DFT results

Mg2Ge3O8 (No. 12) by HSEsol => theoretical Eg^dir 5.80 eV, mass density 4.99 g/cm³, energy above the lowest-energy combination of other phases 30 meV/atom
HfMoGe (Pnma), +4.5% biaxial strain in the (100) plane by SevenNet-l3i5 (machine-learned potential) => lowest Γ-point phonon frequency excluding acoustic modes (imaginary reported as negative) 69.24 cm⁻¹
Hf2N2Se (No. 194), Se self-interstitial by r²SCAN with HSE06 band edges (remark: further charges may be stable) => ε(2+/0) − Ev 0.66 eV, Ec − ε(2+/0) 0.81 eV
ordered Ba0.5Ca0.5N2 (No. 12), (111) face by r²SCAN => work function 1.78 eV
Sc2Hf2N3 (C2/m) by r²SCAN => formation energy -1.81 eV atom⁻¹
Ni2Bi (No. 51) by r²SCAN+rVV10 (remark: the magnetic order is undecided) => net spin moment 0.45 μB/atom
ZnInON (No. 26), temp. 300 K by r²SCAN => median heat-carrier MFP 130 nm, median group velocity vg of the heat carriers 2.5 km/s, thermal-conductivity-weighted median phonon lifetime 46 ps
HfTaB2 (No. 38) by r²SCAN => Hf-site Vzz -7.10 ×10²¹ V/m², EFG asymmetry parameter η at the Hf site 0.46, magnitude of e²qQ/h at the Hf site 578 MHz, highest-frequency Hf NQR line 121 MHz, Ta-site Vzz -11.3 ×10²¹ V/m², EFG asymmetry parameter η at the Ta site 0.29